DFT results

Task: estimate the DFT-r2SCAN result for ZnCo3Mn5Nb3 (P3m1, #156) (remark: doubtful; another spin order may be lower).
Answer: net moment per formula unit 2.77 μB

Task: estimate the r²SCAN+U result for KFeOF2 (Cm).
Answer: magnetic moment 0.00 μB/formula unit

Q: What does BEEF-vdW give for Co2Ag3CuCa4O4S4 (C222, #21) (remark: doubtful; another spin order may be lower)?
A: The magnetic moment per formula unit is 3.48 μB.

Task: estimate the r²SCAN+rVV10 result for K3InAs2 (Ibam).
Answer: magnetic moment 0.00 μB per formula unit